First-principles data

PBEsol run on tetragonal InGa₂AlAs₄ in P-42m finished: volume = 24.0 Å³ per atom
r2SCAN run on tetragonal Ti₂CoNi in P4/mmm finished: field gradient Vzz (Ti) = 0.11 ×10²¹ V/m², field gradient's asymmetry (Ti) = 0.00, quadrupole coupling size (Ti) = 0.636 MHz, highest NQR line (Ti) = 0.136 MHz, field gradient Vzz (Co) = 0.11 ×10²¹ V/m², field gradient's asymmetry (Co) = 0.00